formula, symmetry, system, method, remark, result
Sn9Si7, P3m1, -, TASK, -, D(E) averaged from about 0.4 eV below to about 0.4 eV above EF 0.113 states/eV per atom
Cs3Pb2Br9, "P-3m1, trigonal", -, r2SCAN+rVV10, -, formation energy per atom -1.35 eV/atom
Ba2Au3Zn4Sn, C222, "Ag substituting for Zn (site 2 of 3), 1 in 12", PBEsol, -, substitutional energy 0.32 eV
Sc3Ir2Zn, Cmmm, -, r2SCAN, -, principal component of the electric field gradient at the zinc site -2.61 ×10²¹ V/m²; (Vxx − Vyy)/Vzz at the Zn site 0.03; unsigned quadrupole coupling constant (QCC) of Zn 7.69 MHz; maximum zinc nuclear quadrupole resonance (NQR) frequency 2.31 MHz
CeThO4, P4/mmm, -, r2SCAN, -, E_above_hull 9 meV/atom; cohesive energy Ec 7.49 eV/atom; ρ_calc 8.60 g/cm^3; ΔEf with SOC -3.950 eV/atom
CaNi2GeSb, "I4mm, tetragonal", -, r2SCAN, -, volume per atom 18.2 Å³ per atom
LaMg2Ga6, "Immm, orthorhombic", -, r2SCAN, -, formation energy per atom -0.34 eV/atom
Sr4Se3, "R-3m, rhombohedral", -, r2SCAN+rVV10, -, reflectance dip wavelength 470 nm; R at the reflectance dip 9 %
MgLa2CoAu, "P4/mmm, tetragonal", -, HSE06, doubtful: it includes the strain energy of another functional's geometry, formation energy per atom -0.18 eV/atom
NaTl2Br3, "Immm, orthorhombic", -, r2SCAN+rVV10, -, mh* (∥ b) 0.49 m_e; mh* along c 0.66 m_e; hole effective mass along the a axis 1.8 m_e
Ga8N4P2SbAs, Cm, -, r2SCAN, doubtful: the result may have an error that comes from the set-up or the analysis, mean first-shell distance at the Ga site 2.188 Å
Cd4MgSe2Te3, Imm2, -, HSE06, -, calculated Eg^dir 1.637 eV
Sr2(CN2)ICl, "Cm, monoclinic", -, r2SCAN, -, nearest-neighbour C–N distance 1.23 Å; nearest-neighbour Sr–N distance 2.57 Å; nearest-neighbour Sr–Cl distance 2.97 Å; nearest-neighbour Sr–I distance 3.34 Å
Ba3YRu2O9, "P6_3/mmc, hexagonal", "(10-10) surface plane, top layer half a plane of Ba2Y2, then O", r2SCAN, -, atom-projected moment m of the Ru atoms closest to the surface 1.27 μ_B
MnOs3, "P6_3/mmc, hexagonal", -, r2SCAN, -, maximum local magnetic moment 2.61 μ_B; magnetic polarization J 0.24 T; absolute DOS spin polarization at EF 41 %; energy of the lowest non-ferromagnetic order relative to the ferromagnetic state 27.8 meV per magnetic atom
Ga2TeS4, "I4/m, tetragonal", Br-for-S substitution, r2SCAN+rVV10 with HSE06 band edges, further charges may be stable, emission FWHM at 300 K for hole capture in charge state 0 0.52 eV
GdNiAl2, "Cmcm, orthorhombic", -, r2SCAN, -, 5d-projected local density of states at the Fermi level per eV per gadolinium atom 0.64; 4f-projected local density of states at the Fermi level per eV per gadolinium atom 0.030; 3d-projected local density of states at the Fermi level per eV per nickel atom 0.26; 3p-projected local density of states at the Fermi level per eV per aluminum atom 0.34
MgRuGa, "Amm2, orthorhombic", -, r2SCAN, -, Drude plasma frequency 4.27 eV; rms electron group velocity at EF 5.12 ×10⁵ m/s; interconnect figure of merit ρλ 14.8 ×10⁻¹⁶ Ω m²; smallest intraband plasma frequency 4.09 eV; ħω_p (max) 4.37 eV; ρλ product along the best axis 13.5 ×10⁻¹⁶ Ω m²
Sr2MnZnO2S2, Cm, -, PBEsol, -, formation energy per atom -1.84 eV/atom
ordered Sr0.5Ca0.5O, "I4_1/amd, tetragonal", Li-for-Sr substitution, DD-RSH-CAM, further charges may be stable, (0/−1) CTL above the VBM 1.93 eV; (0/−1) CTL below the CBM 4.75 eV
PtS2, "R-3m, rhombohedral", "O-for-S substitution, in the growth that favours it most", r2SCAN+rVV10 with HSE06 band edges, -, ΔEf(q = 0) with the Fermi energy at the VBM 1.25 eV; ΔEf(q = -1) with the Fermi energy at the VBM 3.08 eV
SrHfGeO5, "C2/c, monoclinic", -, r2SCAN, -, rms displacement of Sr along the a axis at 298 K 0.113 Å; rms vibrational amplitude of Sr in the b direction at 298 K 0.070 Å; rms displacement of Sr along c at 298 K 0.165 Å; rms displacement of Hf along the a axis at 298 K 0.067 Å; rms vibrational amplitude of Hf in the b direction at 298 K 0.067 Å; rms displacement of Hf along c at 298 K 0.062 Å
Ca8Rh2Ag, Cm, -, r2SCAN, -, volume per atom 30.3 Å³ per atom
Zr3Zn4In2, "C2/m, monoclinic", -, r2SCAN, -, formation energy per atom -0.36 eV/atom
La3YAu4, "P4/mmm, tetragonal", -, r2SCAN, -, formation energy per atom -0.85 eV/atom
Al2TeSe4, "I4/m, tetragonal", -, r2SCAN+rVV10 shifted to the HSE06 gap, -, n(E ⊥ c) at 589 nm 3.55; refractive index at 589 nm for light polarized along c 2.51
Ti2Ga/germanium(001) contact, -, -, r2SCAN with HSE06 band edges, this method failed its lab check, n-type barrier height 0.44 eV; p-type barrier height 0.21 eV
NbV3W2, P3m1, -, r2SCAN, -, volume per atom 14.9 Å³ per atom
IrP3O9, "P-1, triclinic", "Ir vacancy defect, site 1a at 0 0 0", r2SCAN with HSE06 band edges, further charges may be stable, emission linewidth at 300 K for electron capture by the -2 charge state 0.67 eV
Cs3Ag4Cl9, "R-3m, rhombohedral", -, HSE06, -, calculated E_gap 0.00 eV
Ti2Co3Ni, "R-3m, rhombohedral", -, r2SCAN, -, net magnetization 0.47 μB/atom
ordered ZrRhSb0.5As0.5, "P-4m2, tetragonal", -, PET-MAD-S 1.6 (machine-learned potential), -, compression modulus 139 GPa